Computed values

At the r2SCAN+rVV10 level, C$_{24}$H$_{20}$FeN$_{10}$O$_2$ (space group P$\bar{1}$) shows a bulk-to-shear modulus ratio of 2.59, a longitudinal sound velocity v$_L$ of 4.07 km/s, a speed of sound (transverse waves) of 2.05 km/s, an average elastic wave velocity v$_m$ of 2.30 km/s, a θ$_{Debye}$ of 315 K and a minimal lattice thermal conductivity (k$_{min}$) of 0.96 W/(m K). At the r²SCAN level, VRh$_6$Al (space group P4/mmm) (remark: metallic, and in good metals electrons carry most of the heat) shows a bulk-to-shear modulus ratio of 1.93, a longitudinal sound velocity v$_L$ of 6.42 km/s, a speed of sound (transverse waves) of 3.55 km/s, an average elastic wave velocity v$_m$ of 3.96 km/s, a θ$_{Debye}$ of 495 K and a minimal lattice thermal conductivity (k$_{min}$) of 1.3 W/(m K). At the r²SCAN level, MgAl$_2$S$_4$ (space group I$\bar{4}$) shows a bulk-to-shear modulus ratio of 1.85, a longitudinal sound velocity v$_L$ of 5.88 km/s, a speed of sound (transverse waves) of 3.29 km/s, an average elastic wave velocity v$_m$ of 3.67 km/s, a θ$_{Debye}$ of 389 K and a minimal lattice thermal conductivity (k$_{min}$) of 0.88 W/(m K). According to r2SCAN+rVV10, the chromium tantalum telluride CrTaTe4 (space group C2/m, no. 12) (remark: metallic, and in good metals electrons carry most of the heat) has a bulk-to-shear modulus ratio of 1.55, a longitudinal sound velocity v$_L$ of 2.73 km/s, a speed of sound (transverse waves) of 1.61 km/s, an average elastic wave velocity v$_m$ of 1.78 km/s, a θ$_{Debye}$ of 176 K and a minimal lattice thermal conductivity (k$_{min}$) of 0.36 W/(m K). At the r²SCAN level, MgGeP (space group R-3m) (remark: metallic, and in good metals electrons carry most of the heat) shows a bulk-to-shear modulus ratio of 1.76, a longitudinal sound velocity v$_L$ of 5.81 km/s, a speed of sound (transverse waves) of 3.30 km/s, an average elastic wave velocity v$_m$ of 3.67 km/s, a θ$_{Debye}$ of 387 K and a minimal lattice thermal conductivity (k$_{min}$) of 0.87 W/(m K). At the r²SCAN level, Ho5In3 (space group I4/mcm) (remark: metallic, and in good metals electrons carry most of the heat) shows a bulk-to-shear modulus ratio of 2.25, a longitudinal sound velocity v$_L$ of 3.27 km/s, a speed of sound (transverse waves) of 1.73 km/s, an average elastic wave velocity v$_m$ of 1.93 km/s, a θ$_{Debye}$ of 191 K and a minimal lattice thermal conductivity (k$_{min}$) of 0.41 W/(m K). At the r²SCAN level, TmAgSi (space group P-62m) (remark: metallic, and in good metals electrons carry most of the heat) shows a bulk-to-shear modulus ratio of 1.58, a longitudinal sound velocity v$_L$ of 4.60 km/s, a speed of sound (transverse waves) of 2.69 km/s, an average elastic wave velocity v$_m$ of 2.99 km/s, a θ$_{Debye}$ of 332 K and a minimal lattice thermal conductivity (k$_{min}$) of 0.77 W/(m K). At the r²SCAN level, MgTiIrAl (space group F$\bar{4}$3m) shows a bulk-to-shear modulus ratio of 2.01, a longitudinal sound velocity v$_L$ of 5.76 km/s, a speed of sound (transverse waves) of 3.15 km/s, an average elastic wave velocity v$_m$ of 3.51 km/s, a θ$_{Debye}$ of 424 K and a minimal lattice thermal conductivity (k$_{min}$) of 1.1 W/(m K). At the r²SCAN level, Cr5B2P (space group I4/mcm) (remark: metallic, and in good metals electrons carry most of the heat) shows a bulk-to-shear modulus ratio of 1.11, a longitudinal sound velocity v$_L$ of 7.84 km/s, a speed of sound (transverse waves) of 5.02 km/s, an average elastic wave velocity v$_m$ of 5.51 km/s, a θ$_{Debye}$ of 761 K and a minimal lattice thermal conductivity (k$_{min}$) of 2.1 W/(m K). According to r²SCAN, spinel HgAl$_2$S$_4$ has a bulk-to-shear modulus ratio of 2.51, a longitudinal sound velocity v$_L$ of 5.40 km/s, a speed of sound (transverse waves) of 2.75 km/s, an average elastic wave velocity v$_m$ of 3.09 km/s, a θ$_{Debye}$ of 341 K and a minimal lattice thermal conductivity (k$_{min}$) of 0.83 W/(m K). At the r²SCAN level, Sc$_3$Ir$_3$Ge$_2$Si (space group P$\bar{6}$2m) (remark: metallic, and in good metals electrons carry most of the heat) shows a bulk-to-shear modulus ratio of 1.73, a longitudinal sound velocity v$_L$ of 5.60 km/s, a speed of sound (transverse waves) of 3.20 km/s, an average elastic wave velocity v$_m$ of 3.55 km/s, a θ$_{Debye}$ of 419 K and a minimal lattice thermal conductivity (k$_{min}$) of 1.0 W/(m K). According to r²SCAN, Cs$_3$Pb$_2$(CO$_3$)$_3$I (space group C2/m) has a bulk-to-shear modulus ratio of 2.14, a longitudinal sound velocity v$_L$ of 2.45 km/s, a speed of sound (transverse waves) of 1.31 km/s, an average elastic wave velocity v$_m$ of 1.47 km/s, a θ$_{Debye}$ of 155 K and a minimal lattice thermal conductivity (k$_{min}$) of 0.36 W/(m K).